{"formula": "RhIrCu", "sg": "P63mc", "xc": "r2SCAN meta-GGA", "interband ε2 (3 eV)": 17, "interband ε2 (5 eV)": 5.2}
{"formula": "ScMg₆Ag", "sg": "P6̄m2", "xc": "r2SCAN meta-GGA", "interband ε2 (0.5 eV)": 199, "interband ε2 (0.75 eV)": 87, "interband ε2 (1 eV)": 52, "interband ε2 (1.25 eV)": 32, "interband ε2 (1.5 eV)": 27, "interband ε2 (2 eV)": 17}
{"formula": "LaNi₃Pt₂", "sg": "Cmmm", "xc": "r2SCAN meta-GGA", "interband ε2 (3 eV)": 13, "interband ε2 (5 eV)": 6.5}
{"formula": "ZrPd6Cu5", "sg": "Cmmm", "xc": "r2SCAN meta-GGA", "interband ε2 (3 eV)": 14, "interband ε2 (5 eV)": 6.8}